Simulation summary

We ran r2SCAN shifted to the HSE06 gap on SrCa2O3 (space group P-3m1) and found that its static index of refraction (electronic only) is 1.82, its high-frequency dielectric constant is 3.33, its real part of the complex refractive index at 589 nm is 1.85, its long-wavelength Δn is 0.000, its birefringence at 589 nm is 0.001 and its Abbe's number is 40.
We ran r2SCAN on HfNi5 (space group F-43m) (remark: metallic, and in good metals electrons carry most of the heat) and found that its Pugh's ductility index (B/G) is 2.03, its longitudinal acoustic velocity is 5.60 km/s, its transverse acoustic velocity is 3.05 km/s, its average sound velocity is 3.41 km/s, its Debye temperature is 442 K and its amorphous limit of the lattice thermal conductivity is 1.2 W/m-K.
We ran r2SCAN+rVV10 on TlSrTaS4 (space group P2_1/m) and found that its V/N is 28 Å³ per atom.
When AlSiS3 (space group P-31m) is calculated with rev-vdW-DF2, the V/N is 19 Å³ per atom.
We ran r2SCAN on URhIn (space group P-62m) and found that its U 6d electron count per atom (filled states) is 2.6, its U 6d-band center vs. E_F (occupied states) is -2.54 eV, its U 5f electron count per atom (filled states) is 2.9, its U 5f-band center vs. E_F (occupied states) is -0.69 eV, its Rh 4d electron count per atom (filled states) is 8.2 and its Rh 4d-band center vs. E_F (occupied states) is -2.64 eV.
We ran r2SCAN on LiGd(CN2)2 (space group P2_1/m) and found that its CBM effective mass is 25.00 mₑ.
When Y6ScZn2 (space group C2/m) is calculated with r2SCAN, the nearest-neighbour bond length d(Sc–Zn) is 2.93 Å and the nearest-neighbour bond length d(Y–Zn) is 3.00 Å.
We ran r2SCAN on HfGaSi (space group Cmcm) and found that its electric field gradient (EFG) V_zz at hafnium nuclei is -2.29 ×10²¹ V/m², its η_Q(Hf) is 0.99, its size of the Hf NMR quadrupolar coupling C_Q is 187 MHz, its highest pure quadrupole resonance frequency of hafnium is 35.8 MHz, its electric field gradient (EFG) V_zz at gallium nuclei is -3.20 ×10²¹ V/m² and its η_Q(Ga) is 0.34.
When CsRb2PuF6 (space group P21/c) is calculated with r2SCAN+U, the average Cs Bader charge is 0.92 e, the average Rb Bader charge is 0.91 e, the average Pu Bader charge is 2.28 e and the average F Bader charge is -0.83 e.
We ran r2SCAN+U on K2NaCrO4 (space group I-4) and found that its paramagnetic Curie temperature θ_p is -4.2 K.
We ran HSE06 on Ba2NpO5 (space group C2/c) and found that its calculated minimum direct energy gap is 4.11 eV.
When CeB4 (space group P4/mbm) is calculated with r2SCAN, the worst-axis ρ_0λ is 21.9 ×10⁻¹⁶ Ω m² and the charge-current spin polarization P_j is -30 %.
When Mg2Zn3S3Te2 (space group R3m) (-1% uniaxial strain along [1-100]) is calculated with r2SCAN, the lowest Γ-point phonon frequency excluding acoustic modes (imaginary reported as negative) is 29.28 cm-1.
We ran r2SCAN on a Cd dopant on an Au site in AuCr4GaS8 (space group F-43m) (1 in 4) (remark: not the ground state) and found that its substitution energy E_sub is -0.9 eV.
When V12AuGa3 (space group Pmmm) is calculated with r2SCAN, the ħω_p is 1.69 eV, the Fermi-surface rms average of v_F is 1.27 ×10⁵ m/s, the ρλ is 24.2 ×10⁻¹⁶ Ω m², the minimum plasma energy ħω_p is 1.66 eV, the largest principal value of ω_p is 1.73 eV and the resistivity × MFP along the best axis is 23.0 ×10⁻¹⁶ Ω m².
When O vacancy in Ba2ZrTiO6 (space group Fm-3m) (in the growth that favours it most) is calculated with r2SCAN with HSE06 band edges, the defect formation energy at the valence band maximum (q = +2) is -6.05 eV and the defect formation energy at the valence band maximum (q = +1) is -2.37 eV.